HgZn₃O₄ (Pmn2₁), 300 K by r²SCAN -> a-axis lattice thermal conductivity 4.8 W/(m·K), κ_L along b 3.6 W/(m·K), κ_L,c 5.5 W/(m·K)
Ti₃Ta₂Fe₁₀Sn₅ (I4/mmm), double counting: fixed, bands: r2scan, kelvin: 600 by r2SCAN+DMFT at 600 K with a fixed double counting -> spectral weight on magnetic ions normalised to the total at the poorer edge of the DMFT energy gap, assigned 0 if there is no gap or a broad band sets it 0.00 %
ScGaAl2O6 (C2/c), holes by r2SCAN + SOC -> peak thermoelectric power factor per relaxation time at 300 K 16 ×10¹⁰ W/(m K² s), peak thermoelectric power factor per relaxation time at 600 K 30 ×10¹⁰ W/(m K² s), peak thermoelectric power factor per relaxation time at 900 K 32 ×10¹⁰ W/(m K² s)
AlNb2C2 (Immm), on the lattice of ZrNb2C2 by PBEsol -> lowest zone-centre optic mode frequency (negative when imaginary) 119.0 cm-1
Tl₄ICl₃ (Cmmm) by r2SCAN+rVV10 -> number of electrons in occupied 6s states per Tl atom 1.9, barycentre of the filled part of the Tl 6s band referenced to the valence band edge E_v -3.96 eV, number of electrons in occupied 6p states per Tl atom 0.8, number of electrons in occupied 5p states per I atom 5.2, barycentre of the filled part of the I 5p band referenced to the valence band edge E_v -1.78 eV, number of electrons in occupied 3p states per Cl atom 5.4
TeOF₂ (P2₁), Fᵢ defect, optimal growth conditions for forming the defect by r2SCAN+rVV10 with HSE06 band edges -> E_f(q = -1, E_F = E_VBM) 3.83 eV
Pt₁₂Ga₃Ge (P4/mmm) by r²SCAN -> number of electrons in occupied 4s states per Ge atom 1.6, E_F-referenced center of mass of the occupied Ge 4s partial DOS -8.75 eV, number of electrons in occupied 4p states per Ge atom 2.5, E_F-referenced center of mass of the occupied Ge 4p partial DOS -5.45 eV
monoclinic BaPbO₃ perovskite, using the SrPbO₃ cell parameters by DSH -> computed smallest direct gap 3.813 eV